formula	space group	theory	remark	magnetic moment per formula unit [μB]
TaBS	R3m	r2SCAN+rVV10	-	0.00
Fr$_{2}$MoOI$_{5}$	I4mm	HSE	not the ground state	1.00
hexagonal Laves phase NbFe$_{2}$	-	GGA-PBE	doubtful	2.46
Ca$_{2}$FeO$_{3}$Cl	P4/nmm	GGA-PBEsol	other calculations of this phase find no net moment	4.16
Ni$_{2}$RuTaO$_{6}$	R3	r²SCAN	another spin order may be lower	1.0
Ba2PdTl	Amm2	r²SCAN	-	0.00
Li$_{2}$AgIn	F$\bar{4}$3m	r²SCAN	-	0.00
FrSbO3	Fd-3m	HSE06+D3	-	0.00
CaTiO$_{2}$	P$\bar{6}$m2	r²SCAN	-	0.00
Ca$_{2}$Sc$_{2}$O$_{5}$	Cmcm	PBE0	-	0.00
layered LiCrO$_{2}$	R$\bar{3}$m	r2SCANh	-	0.00
SrCaEr6Ir14Si14	P4mm	r²SCAN	4f moments left out	0.00
Fe$_{3}$CoPdNi	P3m1	HISS	another spin order may be lower	11.74
Li$_{2}$Ta$_{2}$AlN$_{2}$	P6$_{3}$/mmc	r²SCAN	-	0.00
Mg$_{8}$Au$_{6}$Al	R$\bar{3}$	r²SCAN	-	0.00
TaRuCoNi	Pmmm	GGA-PBEsol	-	0.81
BaB$_{3}$N$_{4}$H	Pnma	r²SCAN	-	0.00
B-Nb$_{2}$O$_{5}$	C2/c	r²SCAN	-	0.00
YCuO$_{3}$	P$\bar{4}$m2	r2SCAN+U	-	0.00
S$_{2}$O$_{3}$F$_{4}$	R3	r2SCAN+D4	-	0.00
CuC	Cmce	r2SCAN+rVV10	-	0.00
PbCO$_{3}$	R3m	r2SCAN+rVV10	-	0.00
CsV$_{2}$S$_{2}$O	P4/mmm	r2SCAN+D3(BJ)-ATM	-	0.00
Y$_{4}$SiS$_{3}$	I4/mmm	r²SCAN	-	0.00